First-principles data

| compound | symmetry | case | theory | remark | result |
|---|---|---|---|---|---|
| 4H-tin(IV) selenide | - | - | r2SCAN+SOC | The undoped crystal's own electrons and holes change the coefficient by 10 μV/K or more up to 10¹⁸ per cm³ at 600 K and up to 10¹⁹ at 900 K, and the second set's often at heavier doping and lower temperature too. Those values, of which some even have their sign reversed, hang on the gap, and on giving electrons and holes the same relaxation time. r2SCAN usually makes a gap too narrow. HSE06 gives these bands a gap of 1.03 eV | σ/τ (undoped, 600 K) 0.018 ×10¹⁸ per Ω m s; σ/τ (undoped, 900 K) 0.31 ×10¹⁸ per Ω m s |
| GeSiO4 | I-4 | - | r2SCAN, at 300 K with vibrations | - | mean atomic volume at T = 300 K (r²SCAN, lattice vibrations included) 15.44 Å³/atom |
| BiSbTe₃ | P2/m, no. 10 | Ta_Bi center | DD-RSH-CAM | further charges may be stable | zero-phonon line for hole capture in charge state +1 0.29 eV; lattice reorganization energy λ (h⁺ capture, initial q = +1) 0.11 eV; free-to-bound emission peak (radiative hole capture, initial q = +1) 0.19 eV; free-to-bound emission linewidth at 300 K (hole capture in charge state +1) 0.17 eV |
| YNiGa₃Ge | I4mm, no. 107 | - | r2SCAN | - | unscreened free-carrier plasma energy ħω_p 4.50 eV; smallest principal value of unscreened ħω_p 2.96 eV; lowest plasmon frequency 15.14 eV; solar energy absorption of an opaque layer 37 %; visible transmittance T_vis at a film thickness of 10 nm 15 %; spectral width of the indefinite-permittivity range 0.00 eV |
| Dy3Cu4Sn4 | Immm | - | r2SCAN | - | imaginary part of the dielectric constant due to interband transitions at 3 eV 18; imaginary part of the dielectric constant due to interband transitions at 5 eV 8.8 |
| HfNi₆Si₄ | P6̄m2, no. 187 | - | r2SCAN | - | first-neighbor distance r(Ni–Si) 2.23 Å; first-neighbor distance r(Hf–Si) 2.81 Å |
| InGaSb₂ | I4̄2d, no. 122 | - | r2SCAN+rVV10 | - | pressure coefficient of the highest-frequency mode 6.6 cm-1/GPa; −d ln ω_max/d ln V 1.54; lowest mode Grüneisen constant from 50 cm-1 upwards -0.4; incompressibility 51 GPa |
| Cs₂OsCl₂Br₄ | I4/mmm, no. 139 | - | PBEsol | - | E_f -1.15 eV/atom |